Calculated properties

| Compound | Symmetry | Functional | Result | lab value |
|---|---|---|---|---|
| Al8 Cu4 Ho1 | No. 139 | r2SCAN+rVV10 | shear modulus 76 GPa; Young's modulus 188 GPa | - |
| Hf1 In2 Pt9 | No. 123 | DFT (r2SCAN) | shear modulus 81.2 GPa; Young's modulus 218 GPa; Poisson ratio 0.34; density 18.6 g/cm³; hydrostatic bulk modulus 227 GPa; universal anisotropy index 0.25 | - |
| Lu1 S2 Tl1 | No. 166 | DFT (r2SCAN) | shear modulus 30.9 GPa; Young's modulus 77.5 GPa; Poisson ratio 0.25; density 7.35 g/cm³; hydrostatic bulk modulus 52.4 GPa; universal anisotropy index 0.51 | - |
| A-site-ordered perovskite NdCu₃Fe₄O₁₂ | - | r2SCAN+U | shear modulus 104 GPa; Young's modulus 268 GPa; Poisson ratio 0.29; density 6.15 g/cm³; hydrostatic bulk modulus 209 GPa; universal anisotropy index 0.00 | - |
| As2 Ba1 Ca1 Zn1 | No. 36 | r2SCAN+rVV10 | shear modulus 31.6 GPa; Young's modulus 78.3 GPa; Poisson ratio 0.24; density 4.96 g/cm³; hydrostatic bulk modulus 48.2 GPa; universal anisotropy index 0.45 | - |
| Co2 Ge2 Th1 | No. 139 | DFT (r2SCAN) | shear modulus 75.1 GPa; Young's modulus 192 GPa; Poisson ratio 0.28; density 9.86 g/cm³; hydrostatic bulk modulus 143 GPa; universal anisotropy index 0.02 | - |
| Ca2 Cu1 F6 | No. 64 | DFT (r2SCAN) | shear modulus 40.8 GPa; Young's modulus 106 GPa; Poisson ratio 0.30; density 3.71 g/cm³; hydrostatic bulk modulus 85.6 GPa; universal anisotropy index 0.16 | - |
| 2H-MoSe2 | P63/mmc | r2SCAN+rVV10 | shear modulus 27 GPa; Young's modulus 68 GPa | - |
| Ba6 O37 V12 | No. 1 | DFT (r2SCAN) | shear modulus 23 GPa; Young's modulus 61 GPa | - |
| Ir1 Ni1 Zr1 | No. 194 | DFT (r2SCAN) | shear modulus 71 GPa; Young's modulus 192 GPa | - |
| Cr1 Eu1 O4 | No. 141 | DFT (r2SCAN) | shear modulus 33.9 GPa; Young's modulus 90.4 GPa; Poisson ratio 0.33; density 5.20 g/cm³; hydrostatic bulk modulus 89.4 GPa; universal anisotropy index 5.0 | - |
| Ir1 Mn2 | No. 123 | DFT (r2SCAN) | shear modulus 106 GPa; Young's modulus 254 GPa | - |
| Ag2 Al1 Sb1 Se4 | No. 1 | r2SCAN+rVV10 | shear modulus 11.6 GPa; Young's modulus 31.6 GPa; Poisson ratio 0.37; density 5.56 g/cm³; hydrostatic bulk modulus 33.5 GPa; universal anisotropy index 2.9 | - |
| MgSiO₃ post-perovskite | - | DFT (r2SCAN) | shear modulus 130 GPa; Young's modulus 326 GPa; Poisson ratio 0.26; density 4.10 g/cm³; hydrostatic bulk modulus 223 GPa; universal anisotropy index 1.3 | bulk modulus = 248 GPa (post-perovskite, zero-pressure value from equation-of-state fit to high-pressure data, laser-heated diamond anvil cell); MgSiO3 (bridgmanite, Pnma): shear modulus = 184.2 GPa; MgSiO3 (enstatite, Pbca): Poisson's ratio = 0.22, density = 3.19 g/cm³ (initial density before shock); MgSiO3 (phase not stated): Young's modulus = 90 GPa (ceramic) |
| ordered ZnSe₀.₅S₀.₅ | No. 115 | r2SCAN+D4 | shear modulus 33 GPa; Young's modulus 86 GPa | - |
| Cu1 Mg4 O5 | No. 12 | r2SCAN+U | shear modulus 110 GPa; Young's modulus 269 GPa | - |
| Mg1 Mn3 Rh4 | No. 47 | DFT (r2SCAN) | shear modulus 82.8 GPa; Young's modulus 212 GPa; Poisson ratio 0.28; density 8.87 g/cm³; hydrostatic bulk modulus 163 GPa; universal anisotropy index 0.26 | - |
| KFe2P4 | I4/mmm | DFT (r2SCAN) | shear modulus 65 GPa; Young's modulus 158 GPa | - |
| Ag1 Cu2 Ga1 Te4 | No. 121 | r2SCAN+rVV10 | shear modulus 9.8 GPa; Young's modulus 27.7 GPa; Poisson ratio 0.42; density 6.25 g/cm³; hydrostatic bulk modulus 57.4 GPa; universal anisotropy index 2.5 | - |
| Au2 Cu1 Si1 | No. 44 | DFT (r2SCAN) | shear modulus 26.6 GPa; Young's modulus 74.2 GPa; Poisson ratio 0.39; density 12.1 g/cm³; hydrostatic bulk modulus 102 GPa; universal anisotropy index 1.5 | - |
| AlV3O6 | C2 | r2SCAN+U | shear modulus 74.2 GPa; Young's modulus 192 GPa; Poisson ratio 0.29; density 4.31 g/cm³; hydrostatic bulk modulus 155 GPa; universal anisotropy index 0.03 | - |
| C7H15NO4 | P21 | r2SCAN+rVV10 | shear modulus 8.6 GPa; Young's modulus 22.5 GPa; Poisson ratio 0.31; density 1.48 g/cm³; hydrostatic bulk modulus 20.0 GPa; universal anisotropy index 1.0 | - |
| Hf3 S2 Te4 | No. 156 | r2SCAN+rVV10 | shear modulus 21.9 GPa; Young's modulus 53.1 GPa; Poisson ratio 0.21; density 7.34 g/cm³; hydrostatic bulk modulus 26.8 GPa; universal anisotropy index 2.5 | - |
| BaPdSb | P63/mmc | r2SCAN+rVV10 | shear modulus 22.5 GPa; Young's modulus 59.7 GPa; Poisson ratio 0.33; density 6.81 g/cm³; hydrostatic bulk modulus 55.2 GPa; universal anisotropy index 0.59 | - |